r²SCAN predicts that B12 Ba1 Y1 in Fm-3m has an interband ε2 (3 eV) of 4.1 and an interband ε2 (5 eV) of 8.8.
r²SCAN+rVV10 gives La4 O2 Sb3 Sr2 in I4/mmm an interband ε2 (3 eV) of 12 and an interband ε2 (5 eV) of 6.0.